Within HSEsol, Cd31SnSe24S8 (P1) is found to have a mean atomic volume of 27 A^3/atom.
Within r2SCAN, La2Pt3P (Fmmm) is found to have a 400–700 nm absorption cross section per volume of a sphere in water in the small-particle limit of 15 μm²/μm³ and a 700–1350 nm absorption cross section per volume of a sphere in water in the small-particle limit of 4.7 μm²/μm³.
Within r2SCAN, TiTaCo6(331) surface (Fm-3m) is found to have a surface energy per unit area of 2.8 J/m2.
C10H8Cl2N2S2Si (P-1) was studied in r2SCAN+rVV10, where its theoretical band-gap energy equals 2.7 eV.
TlSbBr4 (C2/c) was studied in r2SCAN+rVV10, where its m_h* (10° from a*) equals 0.69 m₀, its hole effective mass m_h* at 10° from [001] equals 1.9 m₀ and its hole effective mass along b equals 5.8 m₀.
When GeSe (Pnma) is measured, the formation enthalpy is -50.3 kJ/mol, or -0.26066 eV/atom (298.15 K). Within vdW-DF3-opt2, α-GeSe (Pnma) is found to have a formation enthalpy of -0.2 eV per atom.
A Zr self-interstitial (Zr_i) in ordered Hf0.875Zr0.125O2 (P-1) was studied in HSE06 (remark: further charges may be stable), where its (+1/0) thermodynamic transition level above the valence band edge equals 4.57 eV and its (+1/0) thermodynamic transition level below the conduction band edge equals 1.02 eV.
Within r2SCAN+rVV10, C4H5N3I2 (P-1) is found to have an electron DOS effective mass of 2.7 m₀, a 300 K effective density of conduction-band states N_C of 1.1e+20 per cm³, an energy offset of the second conduction band from the first of 0.00 eV, a hole mass of 3.9 m₀, a hole density-of-states effective mass of 6.2 m₀ and an effective density of states at the valence band edge at 300 K of 3.9e+20 per cm³.
Within r2SCAN, the 121Sb Mössbauer spectrum of Hf3Pd4Sb4 (Pm) is found to have an average isomer shift relative to InSb of 1.86 mm/s.
Within r2SCAN, Pt12Sn3Bi (P4/mmm) is found to have a formation enthalpy of -0.3 eV per atom.
Ti6Co7 (R-3m) was studied in r2SCAN, where its elongation of the crystal's equilibrium form equals 1, its ECS flatness equals 1.036, its weighted surface energy γ̄ (Wulff shape) equals 2.45 J/m2, its energy of formation of a 5 nm nanocrystal equals 0.020 eV per atom and its Wulff shape sphericity Ψ equals 0.98.
langbeinite-type K2Mn2(SO4)3 was studied in r2SCAN+U, where its principal component of the electric field gradient at the sulfur site equals -0.44 ×10²¹ V/m², its quadrupole asymmetry parameter for sulfur equals 1, its S quadrupolar coupling constant C_Q (absolute value) equals 0.731 MHz and its highest-frequency S NQR line equals 0.422 MHz.
Within r2SCAN, V2Rh9Zn (P4/mmm) is found to have a minimum vanadium–rhodium bond distance d_min of 2.58 Å, a Rh–Rh nearest-neighbor distance of 2.65 Å and a minimum rhodium–zinc bond distance d_min of 2.67 Å.
Mg30NiVO32 (P4/mmm) was studied in r2SCAN+U, where its vibrational contribution to the free energy at 50 K equals 74 meV per atom, its vibrational contribution to the free energy at 100 K equals 74 meV per atom, its vibrational contribution to the free energy at 200 K equals 69 meV per atom, its vibrational contribution to the free energy at 298 K equals 59 meV per atom, its vibrational contribution to the free energy at 600 K equals -9 meV per atom and its vibrational contribution to the free energy at 1000 K equals -154 meV per atom.
Within r2SCAN, V5Ge3(101) surface (I4/mcm) (outermost layer V, subsurface Ge) is found to have a magnetization integrated within the sphere around each topmost V atom of 1.75 Bohr magnetons.
HfNi6Al (P4/mmm) was studied in r2SCAN, where its per-atom electron population of the occupied Hf(5d) states equals 3.3, its band center ε_5d − E_F of occupied Hf states equals -3.18 eV, its per-atom electron population of the occupied Ni(3d) states equals 8.9, its band center ε_3d − E_F of occupied Ni states equals -1.97 eV, its per-atom electron population of the occupied Al(3p) states equals 2.5 and its band center ε_3p − E_F of occupied Al states equals -4.28 eV.
Within HSE06, BaNiTeO6 (P312) is found to have a theoretical smallest valence-to-conduction band separation at the same k-point of 3.17 eV.
CrMnCo4 (C2/m) was studied in r2SCAN, where its chromium 3d density of states at the Fermi energy per eV per chromium atom equals 0.48, its manganese 3d density of states at the Fermi energy per eV per manganese atom equals 0.30 and its cobalt 3d density of states at the Fermi energy per eV per cobalt atom equals 0.54.
ordered YTa0.5Nb0.5Si (P-4m2) was studied in PBEsol, where its minority-spin electron-phonon coupling constant λ equals 0.32 and its transport EPC parameter in the minority spin channel equals 0.31.
Ti-site Fe (FeTi) in Nd2Ti2O5S2 (I4/mmm) was studied in r2SCAN with HSE06 band edges (remark: further charges may be stable), where its zero-phonon line energy E_ZPL for capture of a hole by the defect with charge -2 equals 1.50 eV, its E_rel (h⁺ capture at q = -2) equals 0.45 eV, its average phonon energy ⟨ħω⟩ for hole trapping at a defect of charge -2 equals 82 meV, its lower bound to the Huang-Rhys S factor for hole capture at a centre in charge state -2 equals 5.5, its crossing-point barrier for nonradiative multiphonon hole capture by the center in charge state -2 equals 0.62 eV and its emission peak energy for radiative hole capture in charge state -2 equals 1.06 eV.
Within r2SCAN, Be2PN3 (Cmc2_1) is found to have a ratio of bulk modulus to shear modulus of 1.19, a longitudinal wave velocity of 12.3 km s⁻¹, a transverse sound velocity of 7.77 km s⁻¹, a mean sound velocity v_m of 8.55 km s⁻¹, a θ_D of 1283 K and a theoretical minimum κ_L of 3.9 W m⁻¹ K⁻¹.
Within r2SCAN, Mn3Co3Si2 (R3m) is found to have a formation enthalpy of -0.4 eV per atom.
Electrons in ordered YAgTe0.5Se1.5 (Cm) was studied in r2SCAN+SOC, where its Seebeck coefficient at 600 K and a carrier concentration of 1e+18 cm⁻³ equals -522 μV/K, its Seebeck coefficient at 600 K and a carrier concentration of 1e+19 cm⁻³ equals -328 μV/K, its Seebeck coefficient at 600 K and a carrier concentration of 1e+20 cm⁻³ equals -158 μV/K and its Seebeck coefficient at 600 K and a carrier concentration of 1e+21 cm⁻³ equals -80 μV/K.
Within r2SCAN+rVV10, PbSF (Cmce) is found to have a mean atomic volume of 20 A^3/atom.
Within r2SCAN, GdLuO3 (Pnma) is found to have a modulus of rigidity of 74 GPa and a tensile modulus of 192 GPa.
CaCoGa5 (P4/mmm) was studied in r2SCAN, where its modulus of rigidity equals 54.4 GPa, its tensile modulus equals 132 GPa, its Poisson's ratio (μ) equals 0.22, its density equals 6.22 g/cm^3, its bulk modulus B equals 77.6 GPa and its universal anisotropy index A^U equals 0.08.
CaAu2Ge (Cmcm) was studied in HSE06, where its theoretical band-gap energy equals 0.0 eV.
Within r2SCAN, NaTlN (C2/m) is found to have a spectral width of the hyperbolic regime of 0.43 eV and a mean interband ε″ (800–2500 nm) of 28.
Neutral antisite Mn on the In sublattice (MnIn) in MnCu4In (P6_3mc) (36 atoms per supercell, pure elements as reference) was studied in HSE06 (remark: doubtful: it includes the strain energy of another functional's geometry), where its ΔE_f equals 0.5 eV.
CoSnTa2O8 (Cmmm) was studied in r2SCAN+U, where its modulus of rigidity equals 92 GPa and its tensile modulus equals 240 GPa.
Within PET-OMat-S (machine-learned potential), LiTaPtZn (F-43m) (remark: without LO-TO splitting) is found to have an ω_max(Γ) of 406 1/cm.
La vacancy in LaBi3Se6 (P21/m) (in the growth that favours it most) was studied in r2SCAN+rVV10 with HSE06 band edges, where its defect formation energy at the valence band maximum (q = +1) equals 2.19 eV, its defect formation energy at the valence band maximum (q = -1) equals 2.68 eV and its defect formation energy at the valence band maximum (q = -3) equals 3.59 eV.